Crystal & Space group & Functional & Result \\
\hline
ordered Ga$_{0.5}$Al$_{0.5}$P & #160 & DFT (PBEsol) & softest optical mode frequency at q = 0 (negative if unstable) 78.02 cm-1; direction-averaged CLTE at 300 K 4.681 ×10⁻⁶ K⁻¹; linear thermal expansivity normal to the c-axis at 300 K 4.856 ×10⁻⁶ K⁻¹; α$_c$ at 300 K 4.332 ×10⁻⁶ K⁻¹; mean Gruneisen parameter ⟨γ⟩ (300 K) 0.635; Cp (300 K) 42.76 J/(mol K) \\
ScTe (scandium monotelluride) & #187 & r2SCAN meta-GGA & softest optical mode frequency at q = 0 (negative if unstable) 198.5 cm-1; direction-averaged CLTE at 300 K 13.81 ×10⁻⁶ K⁻¹; linear thermal expansivity normal to the c-axis at 300 K 15.28 ×10⁻⁶ K⁻¹; α$_c$ at 300 K 10.86 ×10⁻⁶ K⁻¹; mean Gruneisen parameter ⟨γ⟩ (300 K) 1.703; Cp (300 K) 50.54 J/(mol K) \\
La$_2$SrSnO$_6$ & #148 & DFT (PBEsol) & softest optical mode frequency at q = 0 (negative if unstable) 114.8 cm-1; mean electronic dielectric constant ε$_∞$ 4.334; direction-averaged CLTE at 300 K 2.964 ×10⁻⁶ K⁻¹; mean Gruneisen parameter ⟨γ⟩ (300 K) 0.361; Cp (300 K) 209.6 J/(mol K); S at 298.15 K 246.1 J/(mol K) \\
RuRhP & #216 & DFT (PBEsol) & softest optical mode frequency at q = 0 (negative if unstable) 216.2 cm-1; direction-averaged CLTE at 300 K 6.986 ×10⁻⁶ K⁻¹; mean Gruneisen parameter ⟨γ⟩ (300 K) 1.992; Cp (300 K) 69.60 J/(mol K); S at 298.15 K 81.96 J/(mol K) \\